Calculated properties

formula & space group & case & functional & remark & energy of defect formation with the Fermi level at the gap centre [eV] \\
\hline
orthorhombic Ba$_2$Ge & No. 62 & barium vacancy, 4c site (0.02, 0.25, 0.17), most favorable growth conditions for this defect & r2SCAN with HSE06 band edges & - & 1.32 \\
orthorhombic K$_3$Na$_2$SnP$_3$ & No. 64 & tin-site antimony, at the chemical potential limit most favorable to the defect & r2SCAN+rVV10 with HSE06 band edges & - & 1.09 \\
CdZn2Te3 & Cc & interstitial H, in the growth that favours it most & r2SCAN+rVV10 with HSE06 band edges & - & 2.23 \\
Ge3Si13 & P1 & interstitial H, in the growth that favours it most & r2SCAN with HSE06 band edges & - & 2.13 \\
tetragonal AgGaS$_2$ & - & silver-site strontium, at the chemical potential limit most favorable to the defect & r2SCAN with HSE06 band edges & - & 1.34 \\
SrY2Si3O10 & P-1 & Sr vacancy, in the growth that favours it most & r2SCAN with HSE06 band edges & - & 0.61 \\
tetragonal Nb$_2$Ir$_2$GaSb & No. 122 & antimony-site oxygen, at the chemical potential limit most favorable to the defect & r2SCAN with HSE06 band edges & further charges may be stable & 5.47 \\
chalcopyrite CuGaTe2 & I-42d & Ga on Te's site, in the growth that favours it most & r2SCAN+rVV10 with HSE06 band edges & - & 2.02 \\